DFT results

According to r²SCAN, Ti3O3N2 [Cm] has a cell volume V (32 atoms) of 366.7 Å³ and a volume per atom of 11.46 Å³.

At the PET-OMat-S (machine-learned potential) level, Pu3Ga [Pm-3m] (remark: not the ground state) shows a cell volume V (Z = 1) of 89.94 Å³.

According to PET-OMat-S (machine-learned potential), the Mg-In compound Mg2In3 [R-3m] has a cell volume V (hexagonal axes, 15 atoms) of 368.3 Å³ and a volume per atom of 24.56 Å³.

According to PET-OMAD-S (machine-learned potential), Cs2VOF5 [I4mm] has a cell volume V of 354.0 Å³ and a number of formula units Z of 2.

According to r²SCAN, NaIrP (sodium iridium phosphide) [P4/nmm] has a cell volume V (Z = 2) of 106.3 Å³.

According to HSE06+D3(BJ), Cu2Te (copper telluride) [P21/c] has a cell volume V of 200.8 Å³ and a number of formula units Z of 4.

According to r2SCAN+D3(BJ), Bi2Sb4Se4Te5 [Cm] has a cell volume V (30 atoms) of 929.8 Å³ and a volume per atom of 30.99 Å³.

According to r²SCAN, Si2GeP4 [P21/m] has a cell volume V (14 atoms) of 309.2 Å³.

According to PET-OMat-S (machine-learned potential), K2CrH5 [P4/mmm] has a cell volume V (Z = 1) of 130.2 Å³.

At the r2SCAN+rVV10 level, CaCs2GeCl6 [Fm-3m] shows a cell volume V (40 atoms) of 1204 Å³.

According to Stillinger-Weber (force field), Hg4SeTe3 [Cm] has a cell volume V (16 atoms) of 515.9 Å³.

At the PET-MAD-S 1.6 (machine-learned potential) level, W2N [P63/mmc] shows a cell volume V (6 atoms) of 72.60 Å³.

At the r²SCAN level, Sc3Sn4B (scandium tin boride) [P-1] shows a cell volume V of 682.2 Å³ and a number of atoms in the cell of 32.

According to GGA-PBEsol, IrCo7 [Fm-3m] has a cell volume V of 351.1 Å³ and a number of atoms in the cell of 32.

At the GGA-PBEsol level, powellite (MoCaO4) shows a cell volume V of 306.9 Å³, a number of atoms in the cell of 24 and a volume per atom of 12.79 Å³.

At the PET-MAD-S 1.6 (machine-learned potential) level, BePb3S4 (beryllium lead sulfide) [P-43m] shows a cell volume V of 229.8 Å³ and a number of formula units Z of 1.

At the PBE+D3 level, the Zr-Ga compound Zr2Ga [I4/mcm] shows a cell volume V (12 atoms) of 236.8 Å³.

According to r²SCAN, PdHf7O16 (palladium hafnium oxide) [C2/c] has a cell volume V (Z = 4) of 1156 Å³.

According to r²SCAN, cuprite (Cu2O) has a cell volume V of 77.28 Å³ and a number of formula units Z of 2.

At the BEEF-vdW level, PbCs2Cl2IBr [Fmm2] shows a cell volume V (Z = 4) of 1287 Å³.

According to r²SCAN, Li5CoN3 (lithium cobalt nitride) [C2/m] has a cell volume V (Z = 4) of 326.2 Å³.

At the SevenNet-l3i5 (machine-learned potential) level, the Ta-Pt-Al compound Ta2PtAl3 [P63/mmc] shows a cell volume V (Z = 2) of 188.9 Å³.

At the PBE+D3(BJ) level, CdSnO2 (cadmium tin oxide) [P4mm] shows a cell volume V (4 atoms) of 68.11 Å³ and a volume per atom of 17.03 Å³.

According to GGA-PBEsol, Eu2MgH6 (europium magnesium hydride) [P-3m1] has a cell volume V (9 atoms) of 96.83 Å³.